zinc blende GaAs, -1.5% axial strain in the [001] direction
functional: DFT-PBEsol
effective mass of electrons: 0.02 m0
measured: unstrained GaAs (zincblende, F-43m): electron mass 0.068 m_e

alpha-rhombohedral B, under biaxial strain of -2% in the (0001) plane
functional: optB86b-vdW
remark: doubtful
effective mass of electrons: 0.69 m0
measured: unstrained B (β-rhombohedral, R-3m): electron mass 4.5 m_e

Na2MnI2Br2 (Cmmm)
functional: r2SCAN+U
effective mass of electrons: 1.70 m0

zinc blende Si$_{0.5}$Ge$_{0.5}$ (F$\bar{4}$3m), under biaxial strain of +1% in the (001) plane, other dimensions fixed
functional: BLYP
remark: doubtful
effective mass of electrons: 0.03 m0